Crystal  Space group  Theory  Remark  Result
Hg2IBr3  R-3  r2SCAN+rVV10  -  unit cell volume (hexagonal axes) 1283 Å³; number of formula units Z 6
Sr2ZnGeS5  P2_1/c  r2SCAN+rVV10  -  unit cell volume (36 atoms) 863.6 Å³
CaYAlHfO6  P-1  r²SCAN  -  unit-cell volume 228.2 Å³; number of atoms in the cell 20
FeAl  Pm-3m  AM05  -  unit cell volume (2 atoms) 22.90 Å³
BiRuO5  P-1  r2SCAN+rVV10  -  cell volume V (28 atoms) 377.2 Å³
Si2CGe  R3m  r2SCAN+rVV10  -  volume of the conventional unit cell (hexagonal axes, 12 atoms) 180.9 Å³
Ag3BiSe3  R3c  r2SCAN+rVV10  -  conventional cell volume (hexagonal axes, 42 atoms) 1008 Å³; volume per atom 23.99 Å³
MgRuO4Cl  C2/m  r²SCAN  -  volume of the conventional unit cell 485.0 Å³; number of formula units Z 4; volume per atom 17.32 Å³
Sr4MgRe2O12  R-3m  r²SCAN  -  volume of the conventional unit cell (hexagonal axes) 710.8 Å³; number of atoms in the cell 57
magnesium chromite (MgCr2O4)  Fd-3m  HSE  -  unit cell volume 576.8 Å³; number of atoms in the cell 56
La3RhNi2Sn3  P-62m  GGA-PBEsol  -  cell volume (9 atoms) 195.6 Å³; volume per atom 21.73 Å³
SrMg  Pm-3m  r2SCAN+rVV10  -  unit cell volume 73.06 Å³; number of atoms in the cell 2
W3Nb3PtAg  Pmmm  r2SCAN+SOC  -  cell volume V 133.4 Å³; number of formula units Z 1; volume per atom 16.67 Å³
Ta4NiAl  I422  r²SCAN  -  conventional cell volume (Z = 2) 195.0 Å³
In2Ga4TeS3Se2  Cm  rev-vdW-DF2  -  unit cell volume (24 atoms) 622.1 Å³; volume per atom 25.92 Å³
TmRh3C  Pm-3m  r²SCAN  -  cell volume 70.00 Å³; number of formula units Z 1
GaHfSbO6  P2_1/c  r2SCAN+rVV10  -  volume of the unit cell 396.0 Å³; number of atoms in the cell 36
ordered Mg0.2Hg0.4Zn0.4Te  R3m  GGA-PBEsol  -  volume of the unit cell (hexagonal axes, 30 atoms) 946.6 Å³
cadmium gallate (CdGa2O4)  R3m  r2SCAN+D3(BJ)  -  volume of the conventional unit cell (hexagonal axes, 168 atoms) 1906 Å³; volume per atom 11.34 Å³
Cr3MnO8  Cm  PET-OMat-S (machine-learned potential)  -  conventional cell volume 277.0 Å³; number of atoms in the cell 24
CsInC2S6  R-3  GGA-PBEsol  -  conventional cell volume (hexagonal axes) 773.8 Å³; number of atoms in the cell 30; volume per atom 25.79 Å³
antifluorite rubidium oxide  -  BLYP  -  conventional cell volume (12 atoms) 341.6 Å³
sodium zinc antimonide (NaZnSb)  Pnma  r²SCAN  -  cell volume V 280.4 Å³; number of formula units Z 4
Ba2AgSbO6  Fm-3m  r²SCAN  -  unit cell volume (40 atoms) 570.4 Å³; volume per atom 14.26 Å³
Ag2CdSiTe4  I-42m  SevenNet-l3i5 (machine-learned potential)  -  cell volume V (16 atoms) 519.7 Å³
NaBaAgVSe4  I-4  r2SCAN+rVV10  -  volume of the conventional unit cell (16 atoms) 430.1 Å³; volume per atom 26.88 Å³
CuCd3InS5  C2  r²SCAN  -  cell volume (40 atoms) 947.2 Å³
Nb2MnIr2NiAl2  P-4m2  GGA-PBEsol  -  cell volume (8 atoms) 112.0 Å³
Ir2RhNiAl4  P4mm  GGA-PBE  -  unit cell volume (8 atoms) 106.3 Å³
CsHgOF  Cmc2_1  HSE  -  volume of the conventional unit cell (16 atoms) 469.1 Å³; volume per atom 29.32 Å³
VMnFeGa  F-43m  r²SCAN  doubtful  conventional cell volume 212.9 Å³; number of atoms in the cell 16; volume per atom 13.30 Å³
PdNiGe2  P21/m  PET-OMat-S (machine-learned potential)  -  unit cell volume (Z = 2) 121.5 Å³